SevenNet-0 (machine-learned potential) gives Ag3In2GaTe6 (C2) a B0 of 35 GPa.
r²SCAN gives MgHfN2 (I41/amd) a B0 of 206 GPa.
r²SCAN predicts that LaPtF7 (P21/c) has a B0 of 41 GPa.
r²SCAN predicts that Ca2AlSbO6 (P21/c) has a B0 of 183 GPa.
r²SCAN gives Ti2NbCr3Ge3 (Amm2) a B0 of 137 GPa.
r²SCAN+rVV10 gives Ag2Te2Se (C2/m) a B0 of 60 GPa.
r²SCAN gives CaY5RuIr3Ge2Si4 (Cm) a B0 of 110 GPa.
r²SCAN gives pyrochlore silver antimonate a B0 of 149 GPa.
MACE-MPA-0 (machine-learned potential) gives Co5In3 (Im-3m) a B0 of 141 GPa.
r²SCAN+rVV10 gives C12H16B2CaO6 (P-1) a B0 of 17 GPa.
r²SCAN predicts that Fe2NiAu (P4/mmm) has a B0 of 179 GPa.
r²SCAN predicts that LaFeIn5 (P4/mmm) has a B0 of 60 GPa.